First-principles data

Compound, Space group, Theory, dip position in the reflection spectrum [nm], R at the reflectance dip [%]
Zr6Ge2Si, P-62m, DFT (r2SCAN), 440, 37
intermetallic NbNi4Cu, F-43m, DFT (r2SCAN), 550, 55
intermetallic YTiIr2Ga, I-4m2, DFT (r2SCAN), 650, 45
intermetallic ZrNbAl2, P4/mmm, DFT (r2SCAN), 550, 45
Ni4InSb12, Im-3, DFT (r2SCAN), 650, 57
Ni2Zn3, R-3m, DFT (r2SCAN), 440, 40
intermetallic Sc3Zn2Al4, C2/m, DFT (r2SCAN), 440, 42
Sc5NiPt4, P4/mmm, DFT (r2SCAN), 430, 23
half-Heusler NiZnSb, -, DFT (r2SCAN), 700, 33
Y3Ir2Ge3 (yttrium iridium germanide), Cmcm, DFT (r2SCAN), 560, 40
Sr2PdSi3 (strontium palladium silicide), P6/mmm, DFT (r2SCAN), 660, 34
intermetallic ErMgSn, I4/mmm, DFT (r2SCAN), 670, 43
intermetallic MoPd2Au, P4/mmm, DFT (r2SCAN), 580, 55
intermetallic DyCuCd, P-62m, DFT (r2SCAN), 630, 47
BaNbRhAs2 (barium niobium rhodium arsenide), I-4m2, DFT (r2SCAN), 700, 34
intermetallic Y2AgIn, P4/mmm, DFT (r2SCAN), 420, 46
SrIr2Ga2B (strontium iridium gallium boride), P4/mmm, DFT (r2SCAN), 510, 38
PrMn2Si2 (praseodymium manganese silicide), I4/mmm, DFT (r2SCAN), 410, 43
ordered Zr0.25Ti0.75N, Pm-3m, DFT (r2SCAN), 430, 10
Sr2PtCuP2 (strontium platinum copper phosphide), P-6m2, DFT (r2SCAN), 460, 29
HfTiPd2, P4/mmm, DFT (r2SCAN), 430, 35
Ca4Pt2N, I4/mmm, DFT (r2SCAN), 420, 32
Sc2ZrRh3Si3 (scandium zirconium rhodium silicide), Amm2, DFT (r2SCAN), 500, 46
FrAuSn2, Cmcm, DFT (r2SCAN), 490, 42